crystal  symmetry  case  functional  κph [W/m-K]  lattice thermal conductivity without isotope scattering [W/m-K]  κph with boundary scattering for 100 nm grains [W/m-K]  thermal diffusivity due to phonons [mm²/s]  constant-volume volumetric heat capacity ρc_v [MJ/(m³ K)]  mode-heat-capacity-weighted average anharmonic linewidth as a percentage of frequency
Sr₂Ag(BO₃)₂  C2/m, #12  at 600 K  DFT (r2SCAN)  1.4  1.4  1.3  0.49  2.88  7.9